Calculations on LaAgAl (Imm2, no. 44) with r2SCAN meta-GGA yield a volume of 24.2 Å³ per atom. Calculations on Y3WB7 (Cmcm, no. 63) with r2SCAN + spin-orbit coupling (remark: The undoped crystal's own electrons and holes change the coefficient by 10 μV/K or more up to 10²¹ per cm³ at 300 K, up to 10²¹ at 600 K and up to 10²¹ at 900 K, and the second set's often at heavier doping and lower temperature too. Those values, of which some even have their sign reversed, hang on the overlap, and on giving electrons and holes the same relaxation time. r2SCAN can close a real gap. HSE06 gives these bands no gap) yield a undoped conductivity over relaxation time (a, 300 K) of 57 ×10¹⁸ per Ω m s, a undoped conductivity over relaxation time (a, 600 K) of 72 ×10¹⁸ per Ω m s, a undoped conductivity over relaxation time (a, 900 K) of 89 ×10¹⁸ per Ω m s, a undoped conductivity over relaxation time (b, 300 K) of 37 ×10¹⁸ per Ω m s, a undoped conductivity over relaxation time (b, 600 K) of 41 ×10¹⁸ per Ω m s and a undoped conductivity over relaxation time (b, 900 K) of 45 ×10¹⁸ per Ω m s. With r2SCAN meta-GGA, we obtain for TiFe2Pt (P4/mmm, no. 123) an interband ε2 (3 eV) of 20 and an interband ε2 (5 eV) of 6.8. With r2SCAN meta-GGA, we obtain for Pd4Ag3Au (I4/mmm) a mean Bader charge (Pd) of -0.08 e, a mean Bader charge (Ag) of 0.17 e and a mean Bader charge (Au) of -0.19 e. Calculations on Pd6ZnAl (Cmmm, no. 65) with r2SCAN meta-GGA yield an elastic constant (C44) of 59.3 GPa, an elastic constant (C55) of 62.9 GPa and an elastic constant (C66) of 80.1 GPa. With r2SCAN meta-GGA, we obtain for Zr2PdAl3 (R-3m, no. 166) a bulk modulus of 133 GPa. With r2SCAN meta-GGA, we obtain for La2Pt2O5 (P42/m, no. 84) an elastic constant (C11) of 216 GPa, an elastic constant (C12) of 101 GPa, an elastic constant (C13) of 109 GPa, an elastic constant (C33) of 280 GPa, an elastic constant (C44) of 54.9 GPa and an elastic constant (C66) of 57.5 GPa. Calculations on α-yttrium disilicate (T/K = 600) with r2SCAN meta-GGA yield a lattice thermal conductivity of 1.5 W/(m K), an isotopically pure lattice thermal conductivity of 1.5 W/(m K), a lattice thermal conductivity in 100 nm grains of 1.5 W/(m K), a lattice thermal diffusivity of 0.49 mm²/s, an isochoric heat capacity of 3.06 MJ/(m³ K) and a heat capacity weighted anharmonic linewidth percent of frequency of 4.4. Calculations on RbYbBr3 (Pnma, no. 62) with r2SCAN+rVV10 yield a nearest neighbours (Yb–Br) of 2.85 Å and a nearest neighbours (Rb–Br) of 3.42 Å. Calculations on CdO (R3m) with r2SCAN + spin-orbit coupling (remark: The undoped crystal's own electrons and holes change the coefficient by 10 μV/K or more up to 10¹⁹ per cm³ at 300 K, up to 10²⁰ at 600 K and up to 10²⁰ at 900 K, and the second set's often at heavier doping and lower temperature too. Those values, of which some even have their sign reversed, hang on the gap, and on giving electrons and holes the same relaxation time. r2SCAN usually makes a gap too narrow. HSE06 gives these bands a gap of 1.05 eV) yield a undoped Seebeck coefficient (a, 300 K) of -155 μV/K, a undoped Seebeck coefficient (a, 600 K) of -106 μV/K, a undoped Seebeck coefficient (a, 900 K) of -91 μV/K and a undoped Seebeck coefficient (c, 900 K) of -113 μV/K. With r2SCAN with HSE06 band edges, we obtain for V_Ba in Ba5Pt2O9 (P321, no. 150) (Wyckoff position 1a (0, 0, 0)) (remark: further charges may be stable) an emission width at 300 K (electron capture at charge -1) of 0.50 eV. Calculations on Mn5Fe (Amm2) with TM yield a density of states within about 0.2 eV of the Fermi level of 1.251 states/eV per atom. With r2SCAN shifted to the HSE06 gap, we obtain for AgPdPtF6 (P42nm, no. 102) a refractive index at 589 nm (across c) of 1.13 and a refractive index at 589 nm (along c) of 0.48. With r2SCAN+rVV10, we obtain for the cubic AlP (110)/hexagonal GaN (11-20) interface a work of separation of 1.67 J/m², a shortest distance across of 1.79 Å and an interface dipole of 0.704 eV. Calculations on the (0001) facet of NZP-type calcium titanium phosphate (Ti termination above 3 O) with r2SCAN meta-GGA yield an outer atoms move out from slab middle (Ti) of -1.66 Å. With r2SCAN meta-GGA, we obtain for Ti2B2C (R-3m, no. 166) a resistivity at 300 K of a square wire 8 nm wide in r2SCAN, with any correction for spin-orbit coupling of 35.9 μΩ cm, a Drude lifetime of the electrons at 300 K in r2SCAN, with any correction for spin-orbit coupling of 42.5 fs, a phonon-limited resistivity at 77 K by Ziman's formula in r2SCAN, with any correction for spin-orbit coupling of 0.24 μΩ cm, a plasma energy in r2SCAN, with any correction for spin-orbit coupling of 3.68 eV, a rise of the phonon-limited resistivity with temperature at 300 K in r2SCAN, with any correction for spin-orbit coupling of 0.553 % per K and a ratio of the highest to the lowest resistivity by direction in r2SCAN, with any correction for spin-orbit coupling of 1.01.